DFT results

## chalcopyrite ZnSnP2 in I-42d, +3% biaxial strain in the (110) plane
r2SCAN results
strain energy: 19.17 meV/atom
direction-averaged in-plane stress σip (positive for tension): 4.398 GPa

## trigonal Ru2Ni in P-3m1, (0001) biaxial strain, ε = +1.6%
PET-OMat-S (machine-learned potential) results
strain energy: 10.95 meV/atom
direction-averaged in-plane stress σip (positive for tension): 8.086 GPa

## hexagonal Rb2NaP in P6_3/mmc, (0001) biaxial strain, ε = +0.75%
PBEsol results
strain energy: 0.327 meV/atom
direction-averaged in-plane stress σip (positive for tension): 0.256 GPa

## BaPdZn2 in R-3m, +3.6% biaxial strain in the (0001) plane
PET-OMAD-S (machine-learned potential) results
strain energy: 27.03 meV/atom
direction-averaged in-plane stress σip (positive for tension): 4.838 GPa

## Tl2Ga2Se3Te in R3m, +2.4% biaxial strain in the (0001) plane
r²SCAN+D3(BJ)-ATM results
strain energy: 8.049 meV/atom
direction-averaged in-plane stress σip (positive for tension): 1.763 GPa

## MgZn4S3Te2 in Imm2, +1% uniaxial strain along [100]
PET-OMat-S (machine-learned potential) results
strain energy: 0.531 meV/atom
uniaxial stress (tension positive): 0.690 GPa

## trigonal ordered W0.75Mo0.25STe in P3m1, (0001) biaxial strain, ε∥ = -3%, ε⊥ = 0
r²SCAN+D3(BJ) results
strain energy: 29.14 meV/atom
direction-averaged in-plane stress σip (positive for tension): -7.743 GPa

## tetragonal Zn2TiO4, (001) biaxial strain, ε = -1.5%
rigid-ion Morse (force field) results
strain energy: 3.402 meV/atom
direction-averaged in-plane stress σip (positive for tension): -3.442 GPa

## trigonal Ba5V5O14 in P-3m1, (0001) biaxial strain, ε = +1.5%
PET-OMat-S (machine-learned potential) results
strain energy: 3.891 meV/atom
direction-averaged in-plane stress σip (positive for tension): 2.651 GPa

## tetragonal ordered Sn0.375Ge0.625 in P-4m2, (110) biaxial strain, ε = +1.5%
PET-MAD-S 1.6 (machine-learned potential) results
strain energy: 2.745 meV/atom
direction-averaged in-plane stress σip (positive for tension): 1.091 GPa

## AlB4N5 in I-4, +4.5% biaxial strain in the (001) plane, other dimensions held
GFN1-xTB (tight binding) results
strain energy: 55.32 meV/atom
direction-averaged in-plane stress σip (positive for tension): 25.99 GPa

## SiO2 in Ibam, -1.2% uniaxial strain along [100]
Tersoff (force field) results
strain energy: 0.438 meV/atom
uniaxial stress (tension positive): -0.805 GPa

## kagome FeGe, (10-10) biaxial strain, ε = -3%
HISS results
remark: doubtful
strain energy: 21.45 meV/atom
direction-averaged in-plane stress σip (positive for tension): -7.888 GPa

## orthorhombic Sr2ZnO3 in Pnma, (100) biaxial strain, ε = -1%
MACE-MPA-0 (machine-learned potential) results
strain energy: 1.331 meV/atom
direction-averaged in-plane stress σip (positive for tension): -1.442 GPa

## TiAgGa in P63/mmc, +0.5% biaxial strain in the (0001) plane
PBEsol results
remark: doubtful
strain energy: 0.537 meV/atom

## In2S3 in Imm2, +2% uniaxial strain along [100], other dimensions held
SevenNet-l3i5 (machine-learned potential) results
strain energy: 1.975 meV/atom
uniaxial stress (tension positive): 1.113 GPa

## Pb3SnMgTe5 in R3m, -1% uniaxial strain along [11-20]
PET-OMAD-S (machine-learned potential) results
strain energy: 0.353 meV/atom
uniaxial stress (tension positive): -0.365 GPa

## trigonal Ga5AlP4As2 in P3m1, uniaxial [11-20] strain of -1%
PET-OMat-S (machine-learned potential) results
strain energy: 0.733 meV/atom
uniaxial stress (tension positive): -1.059 GPa

## rhombohedral ordered In0.5Ga0.5S0.5Se0.5 in R3m, (0001) biaxial strain, ε = -0.8%
CHGNet 0.3.0+D3(BJ) (machine-learned potential) results
strain energy: 0.549 meV/atom
direction-averaged in-plane stress σip (positive for tension): -0.470 GPa

## delafossite AgInO2 in R-3m, uniaxial strain ∥ [11-20]: +2%, transverse dimensions constant
MACE-MPA-0 (machine-learned potential) results
strain energy: 2.529 meV/atom
uniaxial stress (tension positive): 2.566 GPa

## trigonal Ga3AlN3As in P3m1, [1-100], [11-20] shear strain component = +3.6%
r2SCAN results
remark: doubtful
strain energy: 3.583 meV/atom